Computed values

Crystal	Symmetry	Theory	Heat of formation [eV/atom]
Al₄NP₂As	Pmm2	DFT (PBEsol)	-0.56